Simulation summary

DFT-r2SCAN run on monoclinic chromium gallium germanide (CrGa₄Ge) (C2, monoclinic) finished: net moment = 0.00 μB/formula unit
r2SCAN+D3 run on A15 niobium-germanium finished: net moment = 0.50 μB/formula unit
DFT-PBEsol run on tetragonal manganese zinc indium carbide (Mn₆ZnInC₂) (P4/mmm, tetragonal) (remark: another spin order may be lower) finished: net moment = 9.91 μB/formula unit
DFT-r2SCAN run on trigonal Rb₂₆Si₆O₂₅ (P3, trigonal) finished: net moment = 0.00 μB/formula unit
HSEsol run on orthorhombic BeB₂C₂ (Pmmn, orthorhombic) finished: net moment = 0.00 μB/formula unit
DFT-PBEsol run on MnFe2Pt2Ni7 (Pmm2) (remark: another spin order may be lower) finished: net moment = 14.62 μB/formula unit
DFT-r2SCAN run on SnCN2 (Pna21) finished: net moment = 0.00 μB/formula unit
vdW-DF3-opt2 run on TiNbSe3 (P6322) finished: net moment = 0.1 μB/formula unit
PBEsol+SOC run on InCoF6 (R-3) (remark: other calculations of this phase find no net moment) finished: net moment = 3.99 μB/formula unit
DFT-r2SCAN run on ScZrCoRu (P4mm) finished: net moment = 0.42 μB/formula unit
DFT-r2SCAN run on Li5N (C2/m) finished: net moment = 0.00 μB/formula unit
r2SCAN+rVV10 run on cubic vanadium telluride (V₃Te) (Pm3̄n, cubic) finished: net moment = 0.00 μB/formula unit
DFT-r2SCAN run on monoclinic palladium scandium oxide (PdSc₂O₄) (P2/c, monoclinic) finished: net moment = 0.00 μB/formula unit
DFT-r2SCAN run on triclinic Bi₂Cu₅B₄O₁₄ (P1̄, triclinic) finished: net moment = 1.0 μB/formula unit
DFT-r2SCAN run on Nb2NiAs (P21/m) finished: net moment = 0.00 μB/formula unit
DFT-r2SCAN run on Zr4Mn3Fe3Co2 (Amm2) finished: net moment = 14.73 μB/formula unit
PBE+U run on triclinic silver vanadium iron oxide (Ag₄VFe₃O₈) (P1, triclinic) (remark: another spin order may be lower) finished: net moment = 3.01 μB/formula unit
DFT-r2SCAN run on monoclinic intermetallic WIr₃Co₂ (C2/m, monoclinic) (remark: another spin order may be lower) finished: net moment = 3.49 μB/formula unit
DFT-r2SCAN run on monoclinic Te₇Se₂ (P2/c, monoclinic) finished: net moment = 0.00 μB/formula unit
DFT-r2SCAN run on Ti6MnGe (Pmma) finished: net moment = 0.00 μB/formula unit
DFT-r2SCAN run on rhombohedral titanium iron cobalt germanide (TiFeCo₄Ge₂) (R3̄m, rhombohedral) finished: net moment = 8.0 μB/formula unit
r2SCAN+rVV10 run on rhombohedral rubidium tribromide (R3̄m, rhombohedral) finished: net moment = 0.00 μB/formula unit
r2SCAN+U run on rhombohedral lanthanum nickel manganite (R3̄, rhombohedral) finished: net moment = 1.67 μB/formula unit
r2SCAN+rVV10 run on orthorhombic Hf₂Si₃Bi₂ (Pmm2, orthorhombic) finished: net moment = 0.00 μB/formula unit
r2SCAN+rVV10 run on monoclinic YPS (P2₁/m, monoclinic) finished: net moment = 0.00 μB/formula unit
PBEsol+U+SOC run on cubic double perovskite Sr₂MnWO₆ (remark: other calculations of this phase find no net moment) finished: net moment = 5.00 μB/formula unit
r2SCAN+D3(BJ) run on monoclinic AgP₂VS₆ (P2/c, monoclinic) (remark: other calculations of this phase find no net moment) finished: net moment = 2.00 μB/formula unit
DFT-PBEsol run on KThSe4 (Cmmm) finished: net moment = 0.00 μB/formula unit
HSE06+D3 run on Cs2CdTe2 (Ibam) finished: net moment = 0.00 μB/formula unit
HSEsol run on rhombohedral intermetallic Fe₅Co₂Ni (R3m, rhombohedral) (remark: another spin order may be lower) finished: net moment = 19.77 μB/formula unit
r2SCAN+rVV10 run on hexagonal tungsten molybdenum telluride (WMoTe₄) (P6̄m2, hexagonal) finished: net moment = 0.00 μB/formula unit
DFT-r2SCAN run on K3NCl6 (C2/m) finished: net moment = 0.00 μB/formula unit